Formula & Symmetry & experimental value & Functional & Remark & Result \\
\hline
CsCl-type AgYb & - & density = 9.36 g/cm³ (high-temperature form, CsCl type, X-ray density, X-ray diffraction) & r2SCAN & - & modulus of elasticity in shear 22.7 GPa; elastic modulus 59.7 GPa; Poisson ratio 0.31; calculated density 9.86 g/cm^3; bulk modulus of elasticity 53.4 GPa; elastic anisotropy index Aᵁ 0.56 \\
Fe6ZrHf5 & Cmmm & - & r2SCAN & - & worst-axis resistivity scaling figure of merit ρ0 × λ 28.6 ×10⁻¹⁶ Ω m² \\
AgYNa2I2Br4 & P1 & - & r2SCAN & - & relative permittivity εr (electronic contribution, averaged over directions) 3.428; n∞ (orientational average) 1.851 \\
Pt5PdMg4 & Pmmm & - & r2SCAN & - & compression modulus 152 GPa \\
LiMnTeO6 & P312 & - & r2SCAN & - & average manganese spin moment with its induced spin polarisation included 1.99 Bohr magnetons \\
C10H18O4 & P-1 & - & r2SCAN+rVV10 & - & calculated minimum direct band gap 5.32 eV \\
Nd2CoS2O14Te2 & P-1 & - & r2SCAN+U & - & C44 33.6 GPa; C55 30.6 GPa; C66 21.2 GPa; C14 10.2 GPa; C15 -16.9 GPa; C16 15.6 GPa \\
GaBiO3 & R3c & - & r2SCAN & - & static k value 38 \\
AuRh2Ge & P4/mmm & - & r2SCAN & without LO-TO splitting & highest optical phonon frequency at Γ 237 cm-1 \\
W2SmTlO8 & C2/c & - & r2SCAN & - & maximum phonon frequency 937 cm-1; highest longitudinal-optic mode frequency at the Brillouin zone centre 934 cm-1; mean vibrational frequency 353 cm-1; equivalent Debye temperature for the first phonon frequency moment 678 K; width of the widest forbidden frequency range between phonon bands 74 cm-1; zero-point energy correction 65.7 meV atom⁻¹ \\
AlOs2Tb2 & Immm & - & r2SCAN, for the best-conducting or the mean polarisation & above a zero of ε1 at 2.60 eV that is too damped to count & first plasmon energy Ep (best-conducting or mean polarisation) 15.22 eV \\
Mn4ZrP2 & P42/mnm & - & r2SCAN & - & max. atomic moment 2.45 Bohr magnetons; μ0M 0.00 T; abs(P(EF)) 0.00 %; ferromagnetic stabilization energy relative to the lowest competing magnetic order -112 meV per magnetic atom \\